Calculated properties

Ziman's formula (on r²SCAN's electron-phonon coupling, with PBEsol's spin-orbit correction) predicts that Y3PbN2 [P63/mmc] has a temperature coefficient of resistivity (TCR) due to electron-phonon scattering at 300 K of 0.378 % per K.
r2SCAN meta-GGA gives MgSr2SbO6 [Fm-3m] a root mean square Fermi velocity of 2.20 10⁵ m/s, an intraband plasma frequency for a-axis polarisation of 1.94 eV, an ωp (E ∥ b) of 1.94 eV and a plasma frequency ωp along c of 1.94 eV.
r²SCAN+rVV10 with HSE06 band edges gives a Vac_In center in In4CdAs4Se [R3m] (3a site at (0, 0, 0.6)) (remark: further charges may be stable) a number of unpaired electrons (q = -2) of 1.
r²SCAN+rVV10 with HSE06 band edges gives a XeF4(11-1)/PrOI(001) stack (remark: 4f levels left out) a valence band discontinuity ΔEv (positive if higher in the film) of -2.80 eV and a conduction band discontinuity ΔEc (positive if higher in the film) of -2.47 eV.
r²SCAN+SOC predicts that holes in Ag2HgSiSe4 [I-42m] (remark: The undoped crystal's own electrons and holes change the coefficient by 10 μV/K or more up to 10¹⁹ per cm³ at 600 K and up to 10²⁰ at 900 K, and the second set's often at heavier doping and lower temperature too. Those values, of which some even have their sign reversed, hang on the gap, and on giving electrons and holes the same relaxation time. r2SCAN usually makes a gap too narrow. HSE06 gives these bands a gap of 0.94 eV) has a (S²σ/τ)_max at T = 300 K of 12 ×10¹⁰ W/(m K² s), a (S²σ/τ)_max at T = 600 K of 34 ×10¹⁰ W/(m K² s) and a (S²σ/τ)_max at T = 900 K of 52 ×10¹⁰ W/(m K² s).
B3LYP predicts that hcp Tc [P63/mmc] has a Debye temperature θD of 447 K. In the lab, it shows a Debye temperature of 411 K (A3).
r²SCAN+SOC gives conduction-band electrons in IrGeP [Pmn21] (remark: The undoped crystal's own electrons and holes change the coefficient by 10 μV/K or more up to 10¹⁸ per cm³ at 300 K, up to 10²⁰ at 600 K and up to 10²⁰ at 900 K, and the second set's often at heavier doping and lower temperature too. Those values, of which some even have their sign reversed, hang on the gap, and on giving electrons and holes the same relaxation time. r2SCAN usually makes a gap too narrow. HSE06 gives these bands a gap of 0.45 eV) a Seebeck coefficient (1e+18 cm⁻³ doping, 900 K) of 90 uV/K, a Seebeck coefficient (1e+19 cm⁻³ doping, 900 K) of 62 uV/K, a Seebeck coefficient (1e+20 cm⁻³ doping, 900 K) of -141 uV/K and a Seebeck coefficient (1e+21 cm⁻³ doping, 900 K) of -116 uV/K.
r2SCAN meta-GGA gives AgPd2Fe [R3m] an E_f of -0.1 eV/atom.
HSE06 hybrid DFT gives TiZr2GeO8 [I-42m] a calculated lowest direct bandgap of 3.97 eV and a calculated fundamental gap including spin–orbit effects of 3.96 eV.
r²SCAN+rVV10 gives Sn6TeSe3S2 [C2/m] an electric field gradient (EFG) Vzz at tellurium nuclei of 13.2 ×10²¹ V/m², a Te-site field-gradient asymmetry parameter of 0.70, an electric field gradient (EFG) Vzz at sulfur nuclei of 3.56 ×10²¹ V/m², a S-site field-gradient asymmetry parameter of 0.25, an abs(CQ) for S of 5.98 MHz and a S NQR frequency ν_NQR (highest line) of 3.02 MHz.
r2SCAN meta-GGA gives Co7Si [Fm-3m] a log-log slope of magnetic moment versus volume of 0.65 and a bulk modulus under hydrostatic loading of 203 GPa.
r2SCAN meta-GGA gives BeLiSb [P63mc] an electric field gradient (EFG) Vzz at lithium nuclei of 0.024 ×10²¹ V/m², a Li-site field-gradient asymmetry parameter of 0.00, an abs(CQ) for Li of 0.023 MHz, a Li NQR frequency ν_NQR (highest line) of 0.012 MHz, an electric field gradient (EFG) Vzz at beryllium nuclei of 0.10 ×10²¹ V/m² and a Be-site field-gradient asymmetry parameter of 0.00.
r2SCAN meta-GGA gives Co2MgSc6 [Immm] a maximum spin moment within an atomic sphere of 0.36 Bohr magnetons.
r²SCAN+rVV10 gives InFeB2O6 [R-3] (+2% uniaxial strain along [11-20]) (remark: not the ground state) a magnetization M of 0.5 Bohr magnetons per atom.
PET-MAD-S 1.6 (machine-learned potential) gives TiSiO4 [Cmmm] (remark: without LO-TO splitting) a highest-frequency Γ mode without LO–TO splitting of 867 cm-1.
r²SCAN+rVV10 shifted to the HSE06 gap gives NbTlCsCl6 [C2/c] a n(589 nm) at 40° from c of 1.82, a refractive index at 589 nm for light polarized along b of 1.82 and a n (λ = 589 nm, E at 34° to a) of 1.88.
r²SCAN+U gives Nb2MnBa3O9 [P-3m1] a conduction-band effective mass of 0.88 m_0.
GGA-PBEsol gives rhombohedral perovskite NbKO3 (strained +3% in shear between [11-20] and [1-100]) a min. optical phonon freq. at Γ (imag. as negative) of 145.7 cm-1, a ⟨ε∞⟩ of 5.522 and a directionally averaged long-wavelength refractive index of 2.350. Experimentally, unstrained NbKO3 (Amm2) has an electronic permittivity of 4.69 and a refractive index of 2.3.
r²SCAN+SOC predicts that BaSb2 [P21/m] (remark: The undoped crystal's own electrons and holes change the coefficient by 10 μV/K or more up to 10²⁰ per cm³ at 300 K, up to 10²⁰ at 600 K and up to 10²⁰ at 900 K, and the second set's often at heavier doping and lower temperature too. Those values, of which some even have their sign reversed, hang on the overlap, and on giving electrons and holes the same relaxation time. r2SCAN can close a real gap) has a thermopower S at 300 K (undoped, direction of third-highest electrical conductivity) of -88 uV/K, a thermopower S at 600 K (undoped, direction of third-highest electrical conductivity) of -101 uV/K and a thermopower S at 900 K (undoped, direction of third-highest electrical conductivity) of -72 uV/K.
r2SCAN meta-GGA gives AgZr2ScN [P4/mmm] an ε2 at 0.5 eV excluding the intraband (Drude) term of 13, an ε2 at 0.75 eV excluding the intraband (Drude) term of 21, an ε2 at 1 eV excluding the intraband (Drude) term of 22, an ε2 at 1.25 eV excluding the intraband (Drude) term of 19, an ε2 at 1.5 eV excluding the intraband (Drude) term of 18 and an ε2 at 2 eV excluding the intraband (Drude) term of 15.
r2SCAN meta-GGA gives CuP2 [P21/c] a shear modulus G of 58.7 GPa, a Young's modulus of 147 GPa, a transverse contraction ratio of 0.25, a mass per unit volume of 4.35 g/cm^3, a bulk modulus under hydrostatic loading of 98.4 GPa and an A^U of 0.56. In experiments on CuP2 (P21/c), the density is 4.2 g/cm³ (CuP2 type, 298 K).
HISS gives LaBa3 [Cmmm] (at the lattice parameters of Ba3Sr) a DOS near EF (about ±0.2 eV) of 1.329 states/eV per atom and an average band velocity magnitude at EF of 2.142 10⁵ m/s.
GGA-PBEsol predicts that vanadium replacing chromium (6-fold site) in η-Cr3Nb3C (1/12 substitution) has a substitution energy of -0.2 eV.
r2SCAN meta-GGA gives ordered Sr0.5Ca0.5F2 [P4/mmm] an E_above_hull of 16 meV atom⁻¹, a cohesive energy of 5.46 eV/atom and a mass per unit volume of 3.81 g/cm^3.